First-principles data

formula	symmetry	system	method	surface IE (semilocal DFT) [eV]	surface electron affinity E$_{ea}$ calculated with a semilocal XC functional [eV]
(11$\bar{2}$0) AlMg$_2$O$_6$Ta surface	R3, #146	against: InP	r2SCAN	7.78	2.71
(0001) Br$_6$Ca$_2$Hg surface	R$\bar{3}$, #148	against: CdTe	r2SCAN+rVV10	7.54	4.84